First-principles data

Crystal & Space group & Theory & Calculated energy gap, corrected for any spin-orbit coupling, minus the depth of the self-trapped hole (STH) state measured from the VBM [eV] \\
\hline
K$_{2}$ZnGeO$_{4}$ & Pca2$_{1}$ & derived from HSE06, and from the study of self-trapping (r2SCAN, with the carrier's self-interaction removed), with any spin-orbit correction & 3.40 \\